Simulation summary

rhombohedral BiRb2CsF6 (space group R3, no. 146) by HSE06+BSE => binding energy of the lowest direct exciton 1.991 eV, energy of the lowest bright exciton 4.308 eV, refractive index at 589 nm with excitons 1.633
delafossite CuLaO2 (space group R-3m, no. 166), +3% uniaxial strain along [11-20] by HSE06+BSE (remark: doubtful) => binding energy of the lowest direct exciton 0.640 eV, energy of the lowest bright exciton 3.379 eV, refractive index at 589 nm with excitons 2.288
monoclinic LuYSi2O7 (space group C2, no. 5) by HSE06+BSE (remark: doubtful) => binding energy of the lowest direct exciton 1.203 eV, refractive index at 589 nm with excitons 1.843
α-KrF2, at 2 GPa by HSE06+BSE => binding energy of the lowest direct exciton 4.272 eV, energy of the lowest bright exciton 2.243 eV